Calculated properties

## BeSnP₂ [I-42d]
DFT-r2SCAN results
1D RMS atomic displacement (Be, 0 K): 6.7 pm
1D RMS atomic displacement (Be, 300 K): 9.0 pm
1D RMS atomic displacement (P, 0 K): 4.7 pm
1D RMS atomic displacement (P, 300 K): 7.8 pm
1D RMS atomic displacement (Sn, 0 K): 3.6 pm
1D RMS atomic displacement (Sn, 300 K): 7.9 pm

## stannite Cu2ZnSiTe4 [I-42m]
DFT-r2SCAN results
1D RMS atomic displacement (Te, 0 K): 3.9 pm
1D RMS atomic displacement (Te, 300 K): 9.9 pm